KCr2O4 (Pnma) by PBE+U -> cell volume V 318.6 Å³, number of formula units Z 4
monoclinic Ni₄P₃Ti₂ (Pm) by r2SCAN+rVV10 -> unit cell volume 534.6 Å³, number of formula units Z 5
tetragonal AuIn₂Ti (P4/mmm) by DFT (PBEsol) -> unit cell volume (Z = 1) 74.63 Å³, volume per atom 18.66 Å³
cubic LiRhSc₂ (Fm3̄m) by r2SCAN meta-GGA -> conventional cell volume 280.2 Å³, number of formula units Z 4
alpha-quartz O₂Si by DFT (PBEsol) -> unit-cell volume (Z = 3) 116.1 Å³
cubic Hf₃MgN (Pm3̄m) by r2SCAN meta-GGA -> unit-cell volume 88.30 Å³, number of atoms in the cell 5
tetragonal Al₃PSb₂ (I4̄m2) by PET-OMAD-S+D3(BJ) (machine-learned potential) -> unit cell volume (12 atoms) 301.6 Å³
hexagonal O₂Sn (P6₃/mmc) by MACE-MPA-0 (machine-learned potential) -> unit cell volume 360.3 Å³, number of formula units Z 4
rhombohedral IrO₃Tl (R3̄) by rev-vdW-DF2 -> unit cell volume (hexagonal axes) 482.1 Å³, number of formula units Z 6
hcp Re by r2SCAN+D4 -> unit cell volume 29.24 Å³, number of atoms in the cell 2, volume per atom 14.62 Å³
tetragonal BeCu₂SnTe₄ (I4̄) by r2SCAN meta-GGA -> conventional cell volume (16 atoms) 433.0 Å³
rhombohedral MgPd₄Sn₂Y (R3̄m) by PET-OMAD-S (machine-learned potential) -> cell volume V (hexagonal axes) 424.5 Å³, number of atoms in the cell 24
CdTi2O5 (Cmcm) by r2SCAN meta-GGA -> conventional cell volume (Z = 4) 397.8 Å³
tetragonal CoRuSc₄ (I422) by DFT (PBEsol) -> unit cell volume (12 atoms) 222.9 Å³
MoTlO4 (Cmmm) by DFT (PBEsol) -> unit cell volume (12 atoms) 155.4 Å³
NbZr2CN2 (P3m1) by optB88-vdW -> cell volume 72.30 Å³, number of atoms in the cell 6